Calculated properties

Task: estimate the r²SCAN result for Y3HfRh4 (P4/mmm).
Answer: Im ε_inter at ħω = 0.5 eV 75, Im ε_inter at ħω = 0.75 eV 37, Im ε_inter at ħω = 1 eV 26, Im ε_inter at ħω = 1.25 eV 20, Im ε_inter at ħω = 1.5 eV 15 and Im ε_inter at ħω = 2 eV 9.1

Task: estimate the r²SCAN result for SrPtGa4 (Cmcm).
Answer: Im ε_inter at ħω = 0.5 eV 99, Im ε_inter at ħω = 0.75 eV 69, Im ε_inter at ħω = 1 eV 38, Im ε_inter at ħω = 1.25 eV 35, Im ε_inter at ħω = 1.5 eV 34 and Im ε_inter at ħω = 2 eV 22

Task: estimate the r²SCAN result for CaPd6Si4 (P-6m2).
Answer: Im ε_inter at ħω = 0.5 eV 49, Im ε_inter at ħω = 0.75 eV 51, Im ε_inter at ħω = 1 eV 40, Im ε_inter at ħω = 1.25 eV 32, Im ε_inter at ħω = 1.5 eV 21 and Im ε_inter at ħω = 2 eV 14

Task: estimate the r²SCAN result for Sc4NiGe3 (Pmm2).
Answer: Im ε_inter at ħω = 3 eV 13 and Im ε_inter at ħω = 5 eV 10

Task: estimate the r²SCAN result for CeNi2Ge2 (I4/mmm).
Answer: Im ε_inter at ħω = 0.5 eV 71, Im ε_inter at ħω = 0.75 eV 48, Im ε_inter at ħω = 1 eV 29, Im ε_inter at ħω = 1.25 eV 22, Im ε_inter at ħω = 1.5 eV 17 and Im ε_inter at ħω = 2 eV 11

Q: What does r²SCAN give for ScTi2Cu4 (I4/mmm)?
A: The Im ε_inter at ħω = 3 eV is 15 and the Im ε_inter at ħω = 5 eV is 11.

Task: estimate the r²SCAN result for HfFe2Al10 (Cmcm).
Answer: Im ε_inter at ħω = 0.5 eV 57, Im ε_inter at ħω = 0.75 eV 59, Im ε_inter at ħω = 1 eV 41, Im ε_inter at ħω = 1.25 eV 34, Im ε_inter at ħω = 1.5 eV 35 and Im ε_inter at ħω = 2 eV 29

Q: What does r²SCAN give for Ir3PdSn4 (P2/m)?
A: The Im ε_inter at ħω = 3 eV is 8.6 and the Im ε_inter at ħω = 5 eV is 10.

Q: What does r²SCAN give for U2Ga3Al (P63/mmc)?
A: The Im ε_inter at ħω = 3 eV is 21 and the Im ε_inter at ħω = 5 eV is 11.

Q: What does r²SCAN give for CaLa3Pd8 (R3m)?
A: The Im ε_inter at ħω = 0.5 eV is 47, the Im ε_inter at ħω = 0.75 eV is 46, the Im ε_inter at ħω = 1 eV is 46, the Im ε_inter at ħω = 1.25 eV is 32, the Im ε_inter at ħω = 1.5 eV is 24 and the Im ε_inter at ħω = 2 eV is 18.

Q: What does r²SCAN give for Hf3Co2Zn3 (P-62m)?
A: The Im ε_inter at ħω = 0.5 eV is 98, the Im ε_inter at ħω = 0.75 eV is 60, the Im ε_inter at ħω = 1 eV is 38, the Im ε_inter at ħω = 1.25 eV is 30, the Im ε_inter at ħω = 1.5 eV is 22 and the Im ε_inter at ħω = 2 eV is 21.

Q: What does r²SCAN give for TiFeSb (F-43m)?
A: The Im ε_inter at ħω = 0.5 eV is 18, the Im ε_inter at ħω = 0.75 eV is 4.8, the Im ε_inter at ħω = 1 eV is 3.6, the Im ε_inter at ħω = 1.25 eV is 6.9, the Im ε_inter at ħω = 1.5 eV is 11 and the Im ε_inter at ħω = 2 eV is 11.